Computed values

IrAuSn2 in P-3m1 / r2SCAN+rVV10 / shear modulus 42 GPa / Young's modulus 114 GPa
murdochite-type Ni6MnO8 / r2SCAN+U / shear modulus 96 GPa / Young's modulus 245 GPa
CsCl-type GdCd in Pm-3m / r2SCAN / mean Bader basin volume (Gd) 21.9 Å³ / mean Bader basin volume (Cd) 31.2 Å³
Na3Tl3PbCl8 in R-3m, no. 166 / r2SCAN+rVV10 / distance to the next valence band 0.04 eV
a-AlSiOx (Al:Si = 90:10) / r2SCAN with HSE06's shift (remark: a learned potential made the glass) / calculated Tauc gap 5.740 eV / refractive index at 633 nm 1.667
K3Nd2YSe6 in C2/m, no. 12 / r2SCAN+rVV10 (remark: 4f levels left out) / energy above hull 3 meV/atom / density 4.49 g/cm³
Sr2MgPt4In3 in P-4m2 / r2SCAN / plasma frequency 4.56 eV / rms Fermi velocity 6.52 ×10⁵ m/s / resistivity times mean free path 15.9 ×10⁻¹⁶ Ω m² / lowest plasma frequency 3.85 eV / highest plasma frequency 4.88 eV / resistivity times mean free path along best axis 13.5 ×10⁻¹⁶ Ω m²
Zr2CoNi3Si4 in P-4m2 / r2SCAN / states at the Fermi level per eV per atom of its element (Zr 4d) 0.55 / states at the Fermi level per eV per atom of its element (Co 3d) 0.40 / states at the Fermi level per eV per atom of its element (Ni 3d) 0.22 / states at the Fermi level per eV per atom of its element (Si 3p) 0.13
Fe3Pt4Ni2 in C2/m, no. 12 / r2SCAN / magnetic moment 1.40 μB per atom
keutschite (AgCu2AsS4), temperature: 300 K / r2SCAN / cubic forces at classical thermal displacements percent of harmonic 24 / four phonon percent of heat carrying phonons scattering 29 / tunnelling percent of conductivity 12
HgSiPH in P3m1, no. 156 / r2SCAN+rVV10 / volume 20.7 Å³ per atom
SrIn6Sn5 in Immm / r2SCAN / resistivity times mean free path along worst axis 18.5 ×10⁻¹⁶ Ω m²